Calculated properties

Crystal, Space group, System, Functional, Remark, Result
Sm(SeO₃)Cl, #62, "F_O center, site 4c at 0.25 0.25 0.81", r2SCAN with HSE06 band edges, further charges may be stable; 4f levels left out, E(0/+) - E_VBM 2.77 eV; E_CBM - E(0/+) 3.27 eV; E(−/0) - E_VBM 3.34 eV; E_CBM - E(−/0) 2.70 eV
Bi2Si3O9, P63/m, "F on O's site, site 12i at 0.08 0.66 0.61", r2SCAN with HSE06 band edges, further charges may be stable, E(−/+) - E_VBM 4.06 eV; E_CBM - E(−/+) 1.02 eV